Calculated properties

HSE06+D3 run on SnH7N3O3 (space group No. 14) finished: volume of the unit cell (56 atoms) = 618.8 Å³
HSE06 run on CuGa2AsTe2 (space group No. 119) finished: volume of the unit cell = 311.8 Å³, number of formula units Z = 2, volume per atom = 25.98 Å³
HSE06 run on MgZrIrRh (space group No. 216) finished: volume of the unit cell = 256.4 Å³, number of atoms in the cell = 16
optB88-vdW run on InAlAsBi (space group P3m1) finished: volume of the unit cell (4 atoms) = 126.8 Å³
PBEsol run on ordered SrSe0.75S0.25 (space group No. 221) finished: volume of the unit cell = 232.7 Å³, number of atoms in the cell = 8
rMS-RPBEl run on CaMgInZn2 (space group F222) finished: volume of the unit cell = 454.1 Å³, number of atoms in the cell = 20
r2SCAN run on Y2Pt3Cu (space group No. 194) finished: volume of the unit cell = 216.8 Å³, number of atoms in the cell = 12, volume per atom = 18.07 Å³
PBEsol+D3(BJ) run on ordered Cd0.5Hg0.25Zn0.25Se0.75S0.25 (space group No. 25) finished: volume of the unit cell = 199.9 Å³, number of atoms in the cell = 8
optB88-vdW run on rock-salt HfN (space group No. 225) finished: volume of the unit cell (8 atoms) = 92.15 Å³
r²SCAN+rVV10 run on TaNiTe2 (space group No. 53) finished: volume of the unit cell (Z = 4) = 362.6 Å³, volume per atom = 22.66 Å³
PBEsol run on VTiSi4 (space group C2/m) finished: volume of the unit cell (24 atoms) = 319.4 Å³
PBEsol run on LaSc2In2N5 (space group No. 44) finished: volume of the unit cell (Z = 2) = 261.9 Å³
MACE-MPA-0 (machine-learned potential) run on Ca3MgS4 (space group Cmmm) finished: volume of the unit cell (16 atoms) = 351.8 Å³
HSE06 run on ScTiRu (space group No. 189) finished: volume of the unit cell (Z = 3) = 159.4 Å³, volume per atom = 17.71 Å³
PET-OMAD-S+D3(BJ) (machine-learned potential) run on ordered Ba0.5Sr0.5TiO3 (space group No. 225) finished: volume of the unit cell (40 atoms) = 477.1 Å³, volume per atom = 11.93 Å³
SevenNet-l3i5 (machine-learned potential) run on Cu2Zn2F7 (space group C2/m) finished: volume of the unit cell (22 atoms) = 320.9 Å³
PBEsol run on Pd3AuIn5Sn3 (space group Cm) finished: volume of the unit cell (24 atoms) = 532.0 Å³
r2SCAN run on Zn4P6ON12 (space group No. 217) finished: volume of the unit cell (Z = 2) = 516.6 Å³, volume per atom = 11.23 Å³
PBEsol run on VNbS4 (space group No. 119) finished: volume of the unit cell (Z = 2) = 208.4 Å³
HSE06 run on RaCaTi2O6 (space group No. 123) finished: volume of the unit cell = 122.1 Å³, number of formula units Z = 1
PBE run on ν-DyBO3 finished: volume of the unit cell (20 atoms) = 229.2 Å³, volume per atom = 11.46 Å³
SevenNet-0 (machine-learned potential) run on In2BiS4 (space group Imma) finished: volume of the unit cell (28 atoms) = 748.9 Å³, volume per atom = 26.75 Å³
AM05 run on ordered Mg0.25Cd0.75O (space group No. 156) finished: volume of the unit cell (8 atoms) = 122.8 Å³, volume per atom = 15.34 Å³
r²SCAN+D4 run on YPtN (space group No. 216) finished: volume of the unit cell = 187.9 Å³, number of atoms in the cell = 12